First-principles data

## Ga5Rh6Y [Cmmm, orthorhombic]
r²SCAN results
unit-cell volume (24 atoms): 347.8 Å³
volume per atom: 14.49 Å³

## Nb2Hf [P-3m1, trigonal]
PBEsol results
unit cell volume: 111.9 Å³
number of atoms in the cell: 6

## Al2Ti [P63/mmc, hexagonal]
r²SCAN results
unit cell volume (12 atoms): 189.7 Å³

## Heusler InAu2Y [Fm-3m, cubic]
AM05 results
conventional cell volume: 325.3 Å³
number of atoms in the cell: 16

## In3PtIr5GeS4 [P2, monoclinic]
HSE06 results
volume of the conventional unit cell (Z = 1): 248.8 Å³
volume per atom: 17.77 Å³

## Sn2SiC [P3m1, trigonal]
HSE06 results
volume of the conventional unit cell: 156.4 Å³
number of atoms in the cell: 8

## La3RbO4F2 [P-3m1, trigonal]
r²SCAN+rVV10 results
volume of the unit cell: 175.3 Å³
number of formula units Z: 1

## NbNi4 [I4/m]
r²SCAN+rVV10 results
unit cell volume: 116.5 Å³
number of atoms in the cell: 10

## Al5As4Sb [I-4, tetragonal]
GFN1-xTB (tight binding) results
unit-cell volume: 446.9 Å³
number of formula units Z: 2

## Ga5Ni3Hf2 [Cmc21, orthorhombic]
r²SCAN results
unit cell volume: 588.4 Å³
number of atoms in the cell: 40

## La3Zn2Al [P4/mmm]
PBEsol results
volume of the unit cell: 152.9 Å³
number of atoms in the cell: 6

## Pd4YMg [F-43m, cubic]
PBEsol results
unit cell volume: 416.3 Å³
number of atoms in the cell: 24

## Zn2PdAuO4 [P2/m]
HSE06 results
cell volume: 206.1 Å³
number of atoms in the cell: 16

## SrCaIr3Rh [R3m]
PET-OMat-S (machine-learned potential) results
unit cell volume (hexagonal axes, 18 atoms): 337.9 Å³

## Mo3N2 [R-3m, rhombohedral]
PBEsol results
conventional cell volume (hexagonal axes): 165.2 Å³
number of formula units Z: 3
volume per atom: 11.01 Å³

## orthorhombic strontium plumbate
B3LYP results
cell volume V (20 atoms): 302.0 Å³

## Bi2RhCo [Pmm2, orthorhombic]
vdW-DF-cx results
unit cell volume: 89.12 Å³
number of formula units Z: 1
volume per atom: 22.28 Å³

## MgV4Pd2 [I4/mmm]
r²SCAN+rVV10 results
unit cell volume: 199.9 Å³
number of atoms in the cell: 14

## Ir5Mg [R32, rhombohedral]
r²SCAN results
unit cell volume (hexagonal axes): 258.3 Å³
number of formula units Z: 3

## Co2FeSi [Fm-3m]
MACE-MPA-0 (machine-learned potential) results
unit cell volume: 177.0 Å³
number of formula units Z: 4

## Cs2Ge2Cl3I3 [P-4m2]
PBE results
conventional cell volume (10 atoms): 376.8 Å³

## GaPdRhCa2 [Imm2, orthorhombic]
r²SCAN results
conventional cell volume (10 atoms): 208.9 Å³

## Pb3Zn2S4Se [R3m]
MACE-MPA-0 (machine-learned potential) results
volume of the unit cell (hexagonal axes): 777.2 Å³
number of formula units Z: 3

## AgAlSe2 [R-3m]
MACE-MPA-0 (machine-learned potential) results
unit cell volume (hexagonal axes, 12 atoms): 283.8 Å³